First-principles data

At the r2SCAN+D3(BJ) level, I_S (site 2 of 2) in a sheet of W3MoS4Te4 (on 1 of 12 sublattice sites) (remark: doubtful) shows a work function of 4.05 eV.
According to r²SCAN, stannite-type Ag2ZnSnS4 has a relative change in cell parameter a (%) for a relative volume change of 1% of 0.39 and a percent change in lattice parameter c per 1% change in volume of 0.23.
According to r2SCAN+rVV10, trigonal Li2CdTe2(11-20) [P3m1] has a surface energy of 0.46 J m⁻².
According to r²SCAN, cubic PuPt2(111) [Fd-3m] (terminated by a half layer of Pt, with Pu beneath) has a displacement of surface platinum atoms away from the middle of the slab of -0.05 Å.